Simulation summary

cubic PbTiO3 (Pm-3m) by revPBE -> unit-cell volume (Z = 1) 63.69 Å³
Ca₁₀MgCd (#139) by LDA -> cell volume 814.1 Å³, number of formula units Z 2
Ni₇Cd₂B₇ (#74) by r2SCAN -> cell volume V (Z = 4) 616.3 Å³
Rb₂ZnGeTe₄ (#121) by r2SCAN -> conventional cell volume 555.6 Å³, number of atoms in the cell 16
Zn₂TeSe (#8) by Stillinger-Weber (force field) -> unit cell volume 409.7 Å³, number of formula units Z 4, volume per atom 25.61 Å³
Zn₂ScNO₂ (#36) by PBEsol -> conventional cell volume (Z = 4) 294.9 Å³, volume per atom 12.29 Å³
Ti₂Mn₂GeAs (#26) by r2SCAN -> unit cell volume 179.4 Å³, number of atoms in the cell 12, volume per atom 14.95 Å³
Ru₂NiPdP₂ (#115) by vdW-DF-C09 -> volume of the conventional unit cell 81.65 Å³, number of formula units Z 1
Na2O2 (P63/mmc) by r2SCAN -> cell volume (8 atoms) 97.60 Å³
Cd₂InAsO₂ (#139) by MACE-MPA-0 (machine-learned potential) -> unit cell volume (12 atoms) 217.9 Å³
LuBiSc₂(BO₃)₄ (#1) by r2SCAN -> cell volume V 226.6 Å³, number of atoms in the cell 20
Li₈SO₃ (#221) by PET-OMAD-S (machine-learned potential) -> volume of the unit cell (12 atoms) 116.3 Å³
Hf₂ZrCN₂ (#6) by PET-OMat-S (machine-learned potential) -> cell volume (Z = 2) 145.5 Å³
Cd₃CSe (#47) by PBE -> cell volume 108.5 Å³, number of atoms in the cell 5, volume per atom 21.71 Å³
Al₄N₃As (#166) by r2SCAN -> unit cell volume (hexagonal axes) 258.8 Å³, number of formula units Z 3, volume per atom 10.78 Å³
Sr₂Zn₃In (#69) by r2SCAN -> conventional cell volume (48 atoms) 1275 Å³, volume per atom 26.57 Å³